DFT results

We ran r2SCAN meta-GGA on monoclinic C7 Y4 (P21/c) (600 K) and found that its κ_L along a in a single 100 nm grain is 3.2 W m⁻¹ K⁻¹, its phonon thermal conductivity in the b direction inside one 100 nm grain is 1.4 W m⁻¹ K⁻¹ and its lattice thermal conductivity κ_L of an individual 100 nm crystallite along the c axis is 1.7 W m⁻¹ K⁻¹.
We ran r2SCAN meta-GGA on EuCu2Sn2 (C2/m) (on the lattice of CaCu2Sn2) (remark: without LO-TO splitting) and found that its ω_max(Γ) is 214 cm-1.
We ran r2SCAN meta-GGA on Gd4Zr3O12 (P-1) and found that its distance to the convex hull is 0.0 meV atom⁻¹, its cohesion energy is 7.31 eV/atom and its mass density is 6.99 g/cm³.
When an As_{Te}-As_{Te} pair in sphalerite-type CdTe is calculated with HSE06 hybrid DFT (remark: a lower state of As_Te–As_Te(-1) may be missing; a lower state of As_Te–As_Te(+1) may be missing), the charge-state transition level (-/+) referenced to the VBM is 0.54 eV and the charge-state transition level (-/+) under the CBM is 0.98 eV.